Simulation summary

| Compound | Space group | Theory | Result |
|---|---|---|---|
| CoAlSi | P21/m | AM05 | unit cell volume 79.72 Å³; number of formula units Z 2 |
| ordered MoS1.5Se0.5 | C2/m, #12 | PBE+D3(BJ) | unit cell volume (24 atoms) 430.2 Å³ |
| ZrSeS | P2_1/m, #11 | r²SCAN+rVV10 | unit cell volume (Z = 2) 146.4 Å³ |
| B20 chromium monosilicide | - | revPBE | unit cell volume (8 atoms) 98.48 Å³ |
| Pt2InSb | Pmn2_1, #31 | r²SCAN+rVV10 | unit cell volume 154.6 Å³; number of formula units Z 2; volume per atom 19.33 Å³ |
| silver bismuthate | Pnn2, #34 | r²SCAN | unit cell volume (Z = 12) 919.2 Å³ |
| ScAl3N4 | P-43m, #215 | MS2 | unit cell volume 91.47 Å³; number of formula units Z 1 |
| NbMn8Ru3 | P3m1, #156 | r²SCAN | unit cell volume (Z = 1) 141.7 Å³ |